Within r2SCAN meta-GGA, the (01-12) surface of CaMg3(CO3)4 (space group R32) (ending in half a plane of O over MgC, half a plane of O and O, from the bulk band edges) is found to have a surface electron affinity (EA) of 0.97 eV. Within r2SCAN meta-GGA, ScInBiO2 (space group I4mm) (under biaxial strain of +1.2% in the (001) plane) is found to have a frequency of the lowest Γ-point optical mode (negative values denote imaginary frequencies) of -36.06 1/cm. Within HSE06+SOC, electrons in the conduction band of Ca3SnH2 (space group Cmcm) is found to have a thermopower at 600 K for a doping level of 1e+18 cm⁻³ of -422 μV/K, a thermopower at 600 K for a doping level of 1e+19 cm⁻³ of -259 μV/K and a thermopower at 600 K for a doping level of 1e+20 cm⁻³ of -98 μV/K. Within DFT (PBEsol), CaCuO2 (space group Cmmm) (+1.5% uniaxial strain along [001]) is found to have a V/N of 11.7 Å³/atom. Ni on W's site in W2MoSe6 (space group P-6m2) was studied in r2SCAN+rVV10 with HSE06 band edges, where its zero-phonon line for hole capture in charge state -1 equals 0.80 eV, its E_rel (h⁺ capture at q = -1) equals 0.06 eV, its emission peak energy for radiative hole capture in charge state -1 equals 0.73 eV and its spectral width of the emission at T = 300 K (h⁺ capture, initial q = -1) equals 0.13 eV. N vacancy in Cs2Sn(NH2)6 (space group P-3) was studied in r2SCAN+rVV10 with HSE06 band edges, where its zero-phonon line for hole capture in charge state 0 equals 3.10 eV, its E_rel (h⁺ capture at q = 0) equals 1.39 eV, its average phonon energy ⟨ħω⟩ for hole trapping at a defect of charge 0 equals 48 meV, its lower bound to the Huang-Rhys S factor for hole capture at a centre in charge state 0 equals 29.1, its classical hole capture barrier (q = 0) equals 0.53 eV and its emission peak energy for radiative hole capture in charge state 0 equals 1.71 eV. Within r2SCAN+rVV10, an InGaGeTe(111) slab (space group Pmma) is found to have a specific surface energy of 0.60 J m-2. Ba3LaInSe6 (space group R-3c) was studied in r2SCAN+rVV10, where its ab-plane hole mass equals 1.5 m_0 and its effective hole mass along the crystallographic c axis equals 2.5 m_0.